Calculated properties

We ran LAK on hexagonal Co6MoW (space group P-6m2) (remark: doubtful; other calculations of this phase find no net moment) and found that its magnetic moment is 4.22 μB per formula unit.

When CoMnP (space group Pnma) is calculated with PBEsol, the magnetic moment is 2.93 μB per formula unit.

We ran PBE on tetragonal Ni2FeGe (space group P4/mmm) (remark: not the ground state) and found that its magnetic moment is 2.44 μB per formula unit.

We ran r2SCAN+rVV10 on GaNbMoO7 (space group P-3) and found that its magnetic moment is 0.00 μB per formula unit.

When tetragonal CuEu2LiN2 (space group P4_2/mnm) is calculated with r2SCAN, the magnetic moment is 13.97 μB per formula unit.

When AgMg8Al15O32 (space group R-3m) is calculated with r2SCAN (remark: the magnetic order is undecided), the magnetic moment is 2.00 μB per formula unit.

When MnS (space group P63/mmc) is calculated with r2SCAN+rVV10, the magnetic moment is 0.00 μB per formula unit.

When tetragonal MoGd2O6 (space group I-42m) is calculated with MVS (remark: other calculations of this phase find no net moment), the magnetic moment is 14.00 μB per formula unit.

We ran r2SCAN+D4 on Hg2IF3 (space group Cm) and found that its magnetic moment is 0.00 μB per formula unit.

When argyrodite GaAg9Se6 (space group P2_13) is calculated with r2SCAN+rVV10, the magnetic moment is 0.00 μB per formula unit.

We ran r2SCAN on RhCoPtAl3 (space group P4mm) (remark: another spin order may be lower) and found that its magnetic moment is 0.98 μB per formula unit.

We ran r2SCAN on tetragonal ZnCu3Sb2 (space group P-4m2) and found that its magnetic moment is 0.00 μB per formula unit.

When orthorhombic Co5PtFeMn (space group Pmmm) is calculated with LDA (remark: another spin order may be lower), the magnetic moment is 9.61 μB per formula unit.

When triclinic C12H12Cl2CoN2 (space group P-1) is calculated with r2SCAN+rVV10, the magnetic moment is 0.00 μB per formula unit.

We ran r2SCAN on triclinic MoLaO4 (space group P-1) and found that its magnetic moment is 0.00 μB per formula unit.

We ran r2SCAN on orthorhombic B2CO (space group Pmn2_1) and found that its magnetic moment is 0.00 μB per formula unit.

When orthorhombic InMg2CuS4 (space group Pmn2_1) is calculated with r2SCAN+rVV10, the magnetic moment is 0.00 μB per formula unit.

We ran r2SCAN+rVV10 on cubic InMnCo2 (space group Fm-3m) (remark: other calculations of this phase find no net moment) and found that its magnetic moment is 5.77 μB per formula unit.

When V2CAs MAX phase is calculated with AM05, the magnetic moment is 0.00 μB per formula unit.

We ran PBE on BaS2O7 (space group P21/m) and found that its magnetic moment is 0.00 μB per formula unit.

When trigonal Al3AuPt (space group P3m1) is calculated with r2SCAN+rVV10, the magnetic moment is 0.00 μB per formula unit.

When cubic NaCs2P3O6S3 (space group P2_13) is calculated with r2SCAN, the magnetic moment is 0.00 μB per formula unit.

We ran r2SCAN on Y2MnNi9 (space group P4/mmm) and found that its magnetic moment is 6.71 μB per formula unit.

When monoclinic NbAcO4 (space group P2/c) is calculated with r2SCAN+rVV10, the magnetic moment is 0.00 μB per formula unit.

When orthorhombic CuFeSb2Te2 (space group Pmc2_1) is calculated with LDA+SOC (remark: not the ground state), the magnetic moment is 2.32 μB per formula unit.

When LiMg7(IO4)(SO4)7 (space group P1) is calculated with r2SCAN0, the magnetic moment is 0.00 μB per formula unit.

When orthorhombic Pd3Co5 (space group Pmmm) is calculated with r2SCAN (remark: the magnetic order is undecided), the magnetic moment is 10.38 μB per formula unit.

We ran HSE06 on hexagonal MnCoGe (space group P63/mmc) and found that its magnetic moment is 4.72 μB per formula unit.

We ran r2SCAN on Sr4In2N (space group I41/amd) and found that its magnetic moment is 0.00 μB per formula unit.

When rhombohedral Ca2AsH (space group R-3m) is calculated with PBE, the magnetic moment is 0.00 μB per formula unit.

When HfPdMn (space group I4mm) is calculated with PBEsol+SOC, the magnetic moment is 0.00 μB per formula unit.

We ran r2SCAN on Mo3Co2N (space group P4132) and found that its magnetic moment is 2.99 μB per formula unit.